Calculated properties

Crystal  Space group  System  Theory  Result  measured
Na3Sc2TiTe6  C2/m, no. 12  -  r2SCAN+rVV10  ΔE to next VB (same spin) 0.17 eV  -
TiV4Fe5  P4/mmm, no. 123  -  DFT-r2SCAN  titanium 3d density of states at the Fermi energy per eV per titanium atom 0.50; vanadium 3d density of states at the Fermi energy per eV per vanadium atom 0.79; iron 3d density of states at the Fermi energy per eV per iron atom 0.55  -
BaSr3Co2Pd2N2  Fmmm, no. 69  +0.5% biaxial strain in the (010) plane  DFT-r2SCAN  lowest q = 0 optical phonon frequency ν_opt (minus sign if imaginary) -32.72 cm^-1  -
Sr5(AsO4)3F  P63/m  -  DFT-HSE06  computed direct band gap 6.13 eV; computed band gap with SOC 6.10 eV  -
wurtzite GaAs  P63mc  -  DFT-r2SCAN  a-axis CTE at 300 K 6.4 ppm/°C; linear thermal expansion coefficient αb at 300 K 6.4 ppm/°C; c-axis CTE at 300 K 6.6 ppm/°C  GaAs (F-43m): linear thermal expansion coefficient = 6.05 10⁻⁶/K (300 K, smoothed curve through literature data); GaAs (zincblende, F-43m): linear thermal expansion coefficient = 5.9 10⁻⁶/K (300 K)
MgLa2TaO6  R-3  -2% biaxial strain in the (11-20) plane  PET-MAD-S 1.6 (machine-learned potential)  strain-induced change in total energy 8.318 meV per atom; mean in-plane stress σ∥ (positive = tensile) -5.490 GPa  -
Ca3BiO3Cl3  Pnma, no. 62  -  DFT-r2SCAN  compression modulus 43 GPa  -
AgBS2  P21  -  DFT-r2SCAN  E_hull 72 meV per atom; E_coh 4.04 eV atom⁻¹; calculated density 3.96 g/cm3  -
HfZrTi2N4  I4/mmm, no. 139  -  PET-OMAD-S (machine-learned potential)  lowest q = 0 optical phonon frequency ν_opt (minus sign if imaginary) 157.4 cm^-1  -
Ag2Au5Sb  Cmmm  -  DFT-r2SCAN  ħω_p (intraband, unscreened) 5.51 eV; lowest bare plasma energy over all polarisations 5.36 eV; LSPR quality factor −ε′/ε″ (λ = 633 nm) 1.2; solar absorptivity of the opaque material 26 %; luminous transmittance of a 10 nm thick film 31 %; energy width ΔE of the hyperbolic window 0.00 eV  -
CeCl3F  C2/m  -  r2SCAN+rVV10 shifted to the HSE06 gap  refractive index at 589 nm in a direction 7° from the a axis 2.47; refractive index n for 589 nm light polarised almost normal to the a–b plane 2.55; RI at 589 nm (along b) 2.87  -
VP4  C2/m  -  r2SCAN + spin-orbit coupling  V orbital moment for magnetization along the b axis -0.009 Bohr magnetons  -